First-principles data

SrZn5 [F-43m]; DFT-HSE06; formation energy: -0.04 eV per atom
chalcopyrite GaAgSe2; r2SCAN with independent particles and HSE06's gap, where absorption reaches 1 per μm; photon energy at which absorption reaches 1 per μm: 1.53 eV
LaC2IO6 [C2/c, No. 15]; DFT-r2SCAN; nearest neighbours (C–O): 1.25 Å; nearest neighbours (I–O): 2.22 Å; nearest neighbours (La–O): 2.42 Å
ZnCdTe2 [I-42d, No. 122], H_i; r2SCAN+rVV10 with HSE06 band edges; transition level above valence band (+1/-1): 1.00 eV; transition level below conduction band (+1/-1): 0.88 eV